DFT results

Compound, Symmetry, Case, Functional, Remark, Adsorption energy of atomic hydrogen at the GGA-RPBE level [eV], ΔE_ads(OH) at the RPBE level [eV], RPBE ΔΔE_ads (H − OH) [eV]
Ge5SbTe7, "Cm, No. 8", (001) facet, RPBE, relaxed again to a c axis 14% longer than its try's, 0.27, 0.41, -0.14